GGA-PBEsol run on orthorhombic ordered Hf0.75Ti0.25O2 (space group #71) finished: density = 8.250 g/cm³, mean distance to the nearest neighbour = 2.010 Å, lattice constant a = 6.297 Å, lattice constant b = 6.742 Å, lattice constant c = 6.745 Å, mean distance from Hf to its 6 nearest neighbours = 2.077 Å
r²SCAN run on tetragonal ThBi3O4F5 (space group #75) finished: density = 8.75 g/cm³, energy above competing phases = 57 meV/atom, cohesive energy = 4.83 eV/atom
r²SCAN+D4 run on AlGeS3 (space group P-31m) finished: density = 3.19 g/cm³, energy above competing phases = 58 meV/atom
GGA-PBE run on trigonal AlGa2SbAs2 (space group #156) finished: density = 4.717 g/cm³, mean distance to the nearest neighbour = 2.518 Å, lattice constant a = 4.170 Å, lattice constant c = 10.24 Å, mean distance from the Sb site to its 4 nearest neighbours = 2.630 Å
r²SCAN run on MgThTe3 (space group Cmcm) finished: density = 6.89 g/cm³, cohesive energy = 4.18 eV/atom
r²SCAN run on orthorhombic NiNa2O2 (space group #71) finished: density = 3.74 g/cm³, energy above competing phases = 6 meV/atom, cohesive energy = 3.88 eV/atom
r²SCAN run on monoclinic SnTiO4 (space group #6) finished: density = 5.61 g/cm³, energy above competing phases = 34 meV/atom, cohesive energy = 5.78 eV/atom
r²SCAN run on rock-salt SrS finished: density = 3.60 g/cm³, energy above competing phases = -390 meV/atom; vs measured: density = 3.7 g/cm³ (NaCl type)
r²SCAN run on trigonal AlBaLi4 (space group #164) finished: density = 1.98 g/cm³, energy above competing phases = 33 meV/atom, cohesive energy = 2.04 eV/atom, states at Fermi level = 0.45 per eV per atom
r²SCAN run on LiNbMoO6 (space group P-421m) finished: density = 4.80 g/cm³, energy above competing phases = 4 meV/atom, cohesive energy = 5.89 eV/atom
r²SCAN+rVV10 run on PdPb2 (space group I4/mcm) finished: density = 12.45 g/cm³, energy above competing phases = -13 meV/atom, cohesive energy = 3.78 eV/atom, states at Fermi level = 0.49 per eV per atom
r²SCAN run on tetragonal ThSrB4C4 (space group #83), non-spin-polarized finished: density = 6.00 g/cm³, cohesive energy = 6.72 eV/atom, states at Fermi level = 0.202 per eV per atom